DFT results

- Pt4Ti3Sb4 in I-42m, no. 121: HSE06 with spin-orbit coupling Eg,dir − Eg (HSE06+SOC) 0.23 eV, Eg(HSE06) − Eg(HSE06+SOC) 0.05 eV
- Ba2La3P3H4 in I4/mmm: HSE06 with spin-orbit coupling Eg,dir − Eg (HSE06+SOC) 0.00 eV, Eg(HSE06) − Eg(HSE06+SOC) 0.06 eV